DFT results

Li7I6Br [R3], temperature: 300 by Boltzmann equation in PET-MAD, on a structure that the potential relaxed and DFT didn't => average fractional linewidth Γ/ω at T = 300 K from the phonon BTE with an ML potential 3.90 %